{"compound": "stibioclaudetite (SbAsO3)", "system": "n-type carriers", "method": "r2SCAN + SOC", "absolute Seebeck coefficient S(T = 900 K) at doping level N = 1e+18 cm⁻³ [uV/K]": -721, "absolute Seebeck coefficient S(T = 900 K) at doping level N = 1e+19 cm⁻³ [uV/K]": -523, "absolute Seebeck coefficient S(T = 900 K) at doping level N = 1e+20 cm⁻³ [uV/K]": -326, "absolute Seebeck coefficient S(T = 900 K) at doping level N = 1e+21 cm⁻³ [uV/K]": -145}
{"compound": "Ba3Ta2VO9", "space_group": "P-3m1, trigonal", "method": "DFT-HSE06", "electronic part of the relative permittivity (ε_el)": 5.06, "refraction index": 2.25, "birefringence": 0.000, "optical reflectivity at photon energies below E_g": 0.148, "α_e [Å³ per formula unit]": 28.3}
{"compound": "NaBa3RuO6", "space_group": "R-3c, rhombohedral", "method": "DFT-r2SCAN", "bulk modulus divided by modulus of rigidity": 2.06, "v_l [km s⁻¹]": 5.09, "S-wave velocity V_S [km s⁻¹]": 2.77, "mean sound speed [km s⁻¹]": 3.09, "Debye temperature T_D [K]": 364, "κ_ph,min [W/(m K)]": 0.93}
{"compound": "C7H11N3O5", "space_group": "P21, monoclinic", "method": "r2SCAN+rVV10", "formation energy per atom [eV/atom]": -0.46}
{"compound": "SrZr0.125Sn0.875O3", "space_group": "Pnma, orthorhombic", "system": "substitutionally disordered alloy", "method": "DFT-HSE06", "computed E_gap with SO coupling [eV]": 4.16, "computed minimum vertical gap between the valence and conduction bands [eV]": 4.32}
{"compound": "FeSi5", "space_group": "I4/mcm, tetragonal", "method": "AM05", "density of states N(E) averaged over approximately E_F ± 0.4 eV [states/eV per atom]": 0.485}
{"compound": "BeN6O14", "space_group": "Fdd2", "method": "r2SCAN+rVV10", "NN N–O separation [Å]": 1.08, "NN Be–O separation [Å]": 1.62}
{"compound": "Sc2InAl", "space_group": "Fm-3m", "method": "DFT-r2SCAN", "incompressibility [GPa]": 77}
{"compound": "ordered ZnSe0.25S0.75", "space_group": "R3m, rhombohedral", "system": "N_{S} defect, crystallographic site 3a located at 0, 0, 0.56", "method": "DFT-HSE06", "transition level ε(0/-) measured from the VBM [eV]": 0.13, "transition level ε(0/-) measured down from the CBM [eV]": 2.59}
{"compound": "YPS4", "space_group": "I41/acd, tetragonal", "system": "S 2p3/2", "method": "DFT-HSE06", "VBM-referenced binding energy (BE) [eV]": 160.32}
{"compound": "SrBiO2Cl", "space_group": "Cmcm, orthorhombic", "method": "DFT-r2SCAN", "incompressibility [GPa]": 46}
{"compound": "HfO(SeO3)", "space_group": "C2/c", "method": "r2SCAN, of the electrons alone, at long wavelengths", "birefringence": 0.146, "refraction index": 1.886}
{"compound": "K4Fe2O5", "space_group": "P21/c", "method": "r2SCAN+U", "per-axis rms displacement of K atoms from equilibrium at 298 K [Å]": 0.127, "per-axis rms displacement of Fe atoms from equilibrium at 298 K [Å]": 0.084, "per-axis rms displacement of O atoms from equilibrium at 298 K [Å]": 0.111}
{"compound": "SnPbTi2O6", "space_group": "I4mm, tetragonal", "method": "TASK", "E_onset (α = 10 μm⁻¹) [eV]": 3.371, "reflectance R at λ = 589 nm [%]": 16.15, "refractive index at 589 nm": 2.344, "imaginary part of the refractive index at 589 nm": 0.000, "refractive index at 193 nm": 2.585, "imaginary part of the refractive index at 193 nm": 1.075}
{"compound": "aluminum niobate (20-1) with a gallium phosphide (110) overlayer, coincidence cell 2", "method": "r2SCAN+rVV10", "separation work [J m⁻²]": 0.329, "shortest interatomic distance across the interface [Å]": 1.95, "interface dipole barrier [eV]": 0.219}
{"compound": "Li3Hf2Zr2Ni4In3Pb", "space_group": "Cm", "system": "temperature: 300", "method": "DFT-r2SCAN", "κ_L along the highest-κ direction at 300 K (r2SCAN, BTE) [W/(m K)]": 5.70, "isotopically pure average lattice thermal conductivity at 300 K (r2SCAN, BTE) [W/(m K)]": 5.42, "four-phonon contribution to the total scattering rate of heat-carrying phonons at 300 K (BTE, r2SCAN) [%]": 3.4, "phonon mean free path at 50% cumulative lattice thermal conductivity at 300 K (BTE, r2SCAN) [nm]": 73.4, "lattice thermal conductivity along the a axis at 300 K from the Boltzmann transport equation with r2SCAN [W/(m K)]": 5.31, "component of the lattice thermal conductivity tensor along b at 300 K (DFT-r2SCAN, BTE) [W/(m K)]": 5.70}